Calculated properties

[r2SCAN meta-GGA] tetragonal Sc2RhIr (P4/mmm): Fermi-level density of states g(E_F) in the presence of SOC = 0.25 per eV per atom, cohesion energy calculated with SO coupling = 6.01 eV atom⁻¹
[r2SCAN meta-GGA] cubic NbWCr4 (F-43m): Fermi-level density of states g(E_F) in the presence of SOC = 1.23 per eV per atom, cohesion energy calculated with SO coupling = 4.43 eV atom⁻¹
[r2SCAN meta-GGA] LaHf4N6 (Cmcm): Fermi-level density of states g(E_F) in the presence of SOC = 0.10 per eV per atom, cohesion energy calculated with SO coupling = 7.07 eV atom⁻¹
[r2SCAN meta-GGA] cubic Pu2C3 (I-43d): Fermi-level density of states g(E_F) in the presence of SOC = 0.60 per eV per atom
[r2SCAN meta-GGA] rhombohedral Hf2RhAl3 (R-3m): Fermi-level density of states g(E_F) in the presence of SOC = 0.63 per eV per atom, cohesion energy calculated with SO coupling = 5.42 eV atom⁻¹
[r2SCAN meta-GGA] Ba2MgTaO6 (Fm-3m): Fermi-level density of states g(E_F) in the presence of SOC = 0.49 per eV per atom
[r2SCAN meta-GGA] NaCl-type NpP: Fermi-level density of states g(E_F) in the presence of SOC = 0.52 per eV per atom
[r2SCAN meta-GGA] tetragonal Nb5Ir4Au (P4/mmm): Fermi-level density of states g(E_F) in the presence of SOC = 0.76 per eV per atom
[r2SCAN meta-GGA] orthorhombic Hf6MnIr5 (Immm): Fermi-level density of states g(E_F) in the presence of SOC = 0.66 per eV per atom, cohesion energy calculated with SO coupling = 6.78 eV atom⁻¹
[r2SCAN meta-GGA] hexagonal Am (P63/mmc): Fermi-level density of states g(E_F) in the presence of SOC = 1.58 per eV per atom
[r2SCAN meta-GGA] ZrOsP (Pnma): Fermi-level density of states g(E_F) in the presence of SOC = 0.54 per eV per atom, cohesion energy calculated with SO coupling = 6.60 eV atom⁻¹
[r2SCAN meta-GGA] B2 CaTl: Fermi-level density of states g(E_F) in the presence of SOC = 0.46 per eV per atom